DFT results

compound & symmetry & system & theory & remark & result & measured \\
\hline
wurtzite AlN & P63mc & - & derived from r2SCAN and from the RPA on formation and cohesion (on r2SCAN's orbitals) & - & ΔE$_f$(RPA) − ΔE$_f$(DFT) 0.021 eV per atom & - \\
CdSiN2 & I-42d & at 300 K & DFT (r2SCAN) & - & lattice thermal conductivity 25 W/(m·K); lattice thermal conductivity without isotope scattering 26 W/(m·K); lattice thermal conductivity at a grain size of 100 nm 8.6 W/(m·K); phonon thermal diffusivity 11 mm²/s; constant-volume volumetric heat capacity ρc_v 2.33 MJ/(m³ K); mode-heat-capacity-weighted average anharmonic linewidth as a percentage of frequency 0.85 & - \\
CaCo$_2$N$_2$ & No. 140 & - & DFT (r2SCAN) & - & computed E$_g$ 0.0 eV & - \\
Mn$_3$C & No. 62 & - & DFT (r2SCAN) & - & average vibrational frequency of the manganese atoms 216 cm⁻¹; average vibrational frequency of the carbon atoms 434 cm⁻¹ & - \\
BaCdPF & P4/nmm & - & DFT (r2SCAN) & - & per-atom electron population of the occupied Ba(5p) states 6.0; occupied Ba 5p band center relative to the valence band maximum -12.96 eV; per-atom electron population of the occupied Cd(4d) states 10; occupied Cd 4d band center relative to the valence band maximum -8.69 eV; per-atom electron population of the occupied P(3p) states 4.7; occupied P 3p band center relative to the valence band maximum -1.89 eV & - \\
CeGdO$_2$S & No. 156 & - & DFT (r2SCAN) & - & per-atom electron population of the occupied Ce(5d) states 1.3; occupied Ce 5d band center relative to the valence band maximum -5.04 eV; per-atom electron population of the occupied Ce(4f) states 1.2; occupied Ce 4f band center relative to the valence band maximum -0.59 eV; per-atom electron population of the occupied Gd(5d) states 1.3; occupied Gd 5d band center relative to the valence band maximum -4.92 eV & - \\
ScCoCuIn & F-43m & - & DFT (r2SCAN) & - & per-atom electron population of the occupied Sc(3d) states 2.0; barycentre of the filled part of the Sc 3d band referenced to the Fermi energy -2.01 eV; per-atom electron population of the occupied Co(3d) states 7.8; barycentre of the filled part of the Co 3d band referenced to the Fermi energy -2.28 eV; per-atom electron population of the occupied Cu(3d) states 9.7; barycentre of the filled part of the Cu 3d band referenced to the Fermi energy -3.41 eV & - \\
ScAgAl & P63/mmc & - & DFT (r2SCAN) & - & DOS(E$_F$) 0.61 per eV per atom & - \\
Hg$_8$Zn$_3$CoSe$_{12}$ & No. 1 & - & hybrid DFT (HSE06) & - & computed E$_g$ 0.8 eV & - \\
Na$_3$AcSc$_2$Te$_6$ & No. 12 & - & r2SCAN+rVV10 & - & computed minimum direct band gap with spin-orbit coupling 1.64 eV & - \\
Sc$_4$C$_3$ & No. 220 & - & DFT (r2SCAN) & - & mass density 3.84 g/cm3; E$_{compound}$ − E$_{competing}$ phases -46 meV/atom; cohesion energy 6.21 eV per atom & - \\
SrMoO$_4$ & No. 88 & at 16 GPa & DD-RSH-CAM & - & computed E$_g$ 6.8 eV & - \\
orthorhombic CaPbO$_3$ & - & (010)-oriented surface, CaO termination above O, from the bulk band edges & hybrid DFT (HSE06) & - & VBM depth below vacuum 5.9 eV & - \\
CuSn$_2$GaO$_4$ & No. 12 & (100)-oriented surface, 16.9 Å film & DFT-LDA & - & VBM depth below vacuum 4.8 eV & - \\
TiMnO4 & P2/c & neutral Mn-on-Ti antisite, 24-atom cell & r2SCAN+rVV10 & not the ground state & computed maximum bandgap in the neighbourhood of the Fermi energy 0.977 eV; computed energy gap between occupied and unoccupied states 0.977 eV & - \\
CuMgPdF6 & P42nm & - & DFT (r2SCAN) & - & mean atomic volume 12 Å³ per atom & - \\
La$_4$Sb$_3$Te & No. 139 & - & r2SCAN+rVV10 & - & plasma energy 3.05 eV; RMS Fermi velocity 6.61 ×10⁵ m/s; figure of merit ρ$_{0λ}$ 35.1 ×10⁻¹⁶ Ω m²; lowest Drude plasma frequency 2.89 eV; ω$_p$,max 3.12 eV; product of bulk resistivity and mean free path (ρ$_{0λ}$) along the optimal axis 33.5 ×10⁻¹⁶ Ω m² & - \\
C$_{16}$H$_{16}$ClNO$_3$S & No. 4 & - & r2SCAN+rVV10 & - & per-atom electron population of the occupied N(2p) states 3.4; occupied N 2p band center relative to the valence band maximum -3.60 eV; per-atom electron population of the occupied S(3p) states 4.0; occupied S 3p band center relative to the valence band maximum -2.42 eV; per-atom electron population of the occupied Cl(3p) states 5.1; occupied Cl 3p band center relative to the valence band maximum -3.13 eV & - \\
AgC$_2$N$_2$H$_4$S & No. 2 & - & r2SCAN and r2SCAN+rVV10 & - & highest polar LO phonon frequency 3481 cm⁻¹ & - \\
CuHg2AlS4 & I-4 & Mg on Cu's site, in the growth that favours it most & r2SCAN with HSE06 band edges & - & formation energy in the +1 charge state with the Fermi level at the valence band maximum -0.74 eV; formation energy in the 0 charge state with the Fermi level at the valence band maximum 0.58 eV & - \\
BaPtS2 & Cmcm & - & r2SCAN+rVV10 & - & EFG V$_{zz}$ (Ba) -13.2 ×10²¹ V/m²; η$_Q$(Ba) 0.75; Ba quadrupolar coupling magnitude 75.1 MHz; highest nuclear quadrupole resonance frequency of barium 40.9 MHz; EFG V$_{zz}$ (S) -13.6 ×10²¹ V/m²; η$_Q$(S) 0.11 & - \\
NdCd (100) on a SnF$_3$ (100) substrate & - & - & r2SCAN+rVV10 & this method failed a lab check: work of separation & ideal work of separation 3.92 J/m2 & - \\
NbWCr4 & F-43m & - & DFT (r2SCAN) & metallic, and in good metals electrons carry most of the heat & bulk-to-shear modulus ratio 3.58; longitudinal sound velocity 6.03 km/s; transverse speed of sound 2.72 km/s; v$_m$ 3.06 km/s; T$_{Debye}$ 385 K; minimum lattice thermal conductivity 1.1 W/(m·K) & - \\
LaYAl$_2$O$_6$ & No. 155 & - & DFT (PBEsol) & doubtful & hole effective mass (harmonic mean over directions) 0.995 m₀ & - \\
Rb$_2$NaMnF$_6$ & No. 139 & manganese-site nickel, 1 in 4 & DFT (r2SCAN) & - & unit cell dimension a 5.914 angstrom; unit-cell parameter c 8.519 angstrom; average bond length at the dopant site (4 nearest neighbors) 1.995 angstrom; ΔV$_{atom}$/V$_{atom}$ -0.793 % & - \\
Ce$_2$ReAl$_3$ & No. 194 & - & DFT (r2SCAN) & - & DOS(E$_F$) 0.72 per eV per atom & - \\
BaSr$_2$In$_2$ & No. 127 & - & DFT (r2SCAN) & - & bare Drude plasma energy 2.80 eV; lowest of the three principal unscreened plasma energies 2.16 eV; position of the lowest plasmon resonance 3.30 eV; transparency bandwidth above the plasmon resonance 0.00 eV; −ε′/ε″ (633 nm) 1.1; solar absorptance α$_s$ (opaque) 39 % & - \\
Rb$_2$Sr$_2$NpO$_6$ & No. 12 & - & r2SCAN+U & - & EFG V$_{zz}$ (Rb) -8.15 ×10²¹ V/m²; η$_Q$(Rb) 0.24; Rb quadrupolar coupling magnitude 26.3 MHz; highest nuclear quadrupole resonance frequency of rubidium 13.3 MHz; EFG V$_{zz}$ (Sr) 8.95 ×10²¹ V/m²; η$_Q$(Sr) 0.17 & - \\
WGeSi & No. 22 & - & LAK & - & mean atomic volume 14 Å³ per atom & - \\
HfRh$_5$ & No. 65 & - & DFT (r2SCAN) & - & modulus of rigidity 125 GPa; E 321 GPa; transverse contraction ratio 0.28; mass density 13.1 g/cm3; bulk modulus −V(∂P/∂V) 249 GPa; universal elastic anisotropy index 0.39 & - \\
TlMn$_2$InBr$_8$ & No. 12 & - & r2SCAN+U+rVV10 & - & mean net atomic charge of Tl from Bader analysis 0.74 e; mean net atomic charge of Mn from Bader analysis 1.32 e; mean net atomic charge of In from Bader analysis 1.53 e; mean net atomic charge of Br from Bader analysis -0.61 e & - \\
beta-Ga2O3 & C2/m & - & hybrid DFT (HSE06) & - & computed direct band gap 4.20 eV; computed band gap including spin-orbit coupling 4.18 eV & smallest direct gap = 4.9 eV (β, ARPES), band gap = 4.9 eV (bulk) \\